Simulation summary

Ge3O4 (space group P21/c), +1.5% uniaxial strain along [001]
functional: HSE06+BSE
refractive index at 589 nm with excitons: 2.559